Calculated properties

1. Ba4YBi2SbO12 in P4/mmm: the Bethe-Salpeter equation (on r2SCAN's bands, from G0W0's gap) computed first bright exciton energy (based on the G0W0 gap) 2.14 eV